Simulation summary

We ran r2SCAN+rVV10 on triclinic SbS8Cl3 [P-1, #2] and found that its shear modulus G is 6.0 GPa, its elastic modulus is 15.2 GPa, its Poisson's ratio is 0.26, its mass density is 2.56 g cm⁻³, its bulk modulus (K) is 10.5 GPa and its AU is 0.45.
We ran r2SCAN meta-GGA on La2RuCu [Amm2] (remark: metallic, and in good metals electrons carry most of the heat) and found that its Pugh's ductility index (B/G) is 4.68, its longitudinal acoustic velocity is 3.08 km/s, its speed of sound (transverse waves) is 1.26 km/s, its Debye-averaged speed of sound is 1.42 km/s, its Debye temperature θD is 147 K and its minimal lattice thermal conductivity (k_min) is 0.38 W/m-K.
We ran r2SCAN+rVV10 on orthorhombic C5H4N2O2 [Pnma, #62] and found that its energy above the ground-state hull is 244 meV atom⁻¹, its cohesive energy is 5.15 eV/atom and its mass density is 1.65 g cm⁻³.
When tetragonal Sr2TaP2 [P4/nmm, #129] is calculated with r2SCAN meta-GGA, the calculated band gap is 0.00 eV.
When hexagonal Y8PtIn3 [P6_3mc, #186] is calculated with r2SCAN meta-GGA, the Y 4d PDOS at EF (states/eV/Y atom) is 0.58, the Pt 5d PDOS at EF (states/eV/Pt atom) is 0.13, the In 5s PDOS at EF (states/eV/In atom) is 0.008 and the In 5p PDOS at EF (states/eV/In atom) is 0.18.
When trigonal In5AlN4P2 [P3m1, #156] (-1% axial strain in the [11-20] direction) is calculated with r2SCAN meta-GGA, the D(E) averaged from about 0.4 eV below to about 0.4 eV above EF is 0.081 states/eV per atom, the strain energy is 0.580 meV atom⁻¹ and the axial stress under uniaxial loading (tensile positive) is -0.972 GPa.
We ran r2SCAN and r2SCAN+rVV10 on orthorhombic Ba2HfSe3S [Immm, #71] and found that its ε∞ is 6.89, its ionic contribution to the dielectric constant is 23.1, its optical refractive index is 2.62, its optical birefringence is 0.138, its optical reflectivity at photon energies below Eg is 0.201 and its electronic polarizability is 32.8 Å³ per formula unit.
We ran r2SCAN+rVV10 with HSE06 band edges on W(110) in contact with Y2Si2O7(111) (remark: the interface didn't stay intact) and found that its ΦBn is 1.98 eV.